AlTa7N8 in No. 225 was studied in r2SCAN meta-GGA, where its fraction of incident solar radiation absorbed by a flat surface equals 18 %, its visible light transmittance of a film 10 nm thick equals 27 %, its localised surface plasmon Q factor (−ε1/ε2) for 800 nm light equals 1.61, its R at 800 nm equals 86 % and its absolute reflectance anisotropy between polarizations at 800 nm equals 0 points.